Simulation summary

Ba$_2$Ag$_2$F$_7$ (C2/m)
functional: r2SCAN
per-atom electron population of the occupied Ag(4d) states: 9.6
band center ε_4d − E$_{VBM}$ of occupied Ag states: -1.92 eV
per-atom electron population of the occupied Ba(5p) states: 5.9
band center ε_5p − E$_{VBM}$ of occupied Ba states: -10.41 eV
per-atom electron population of the occupied F(2p) states: 5.8
band center ε_2p − E$_{VBM}$ of occupied F states: -3.05 eV

K$_2$Mg$_3$SiAs$_4$ (C222)
functional: r²SCAN+rVV10 shifted to the HSE06 gap
static index of refraction (electronic only): 2.65
ε$_{inf}$: 7.03
real part of the complex refractive index at 589 nm: 3.13
birefringence Δn at long wavelengths: 0.094
birefringence value (Δn) at λ = 589 nm: 0.030
E$_{onset}$ (direct absorption, α = 1/μm): 2.16 eV